Formula, Space group, Case, Functional, Result
BeSiAsP, "Cc, no. 9", 600 K, r2SCAN meta-GGA, cubic force at classical thermal amplitudes (% of harmonic) 20; Γ_4ph as a percentage of Γ_total for heat-carrying phonons 11; percent of lattice heat conduction due to interband phonon tunneling 0.00
ScAg3, "Pmmn, no. 59", -, r2SCAN meta-GGA, calculated band gap 0.00 eV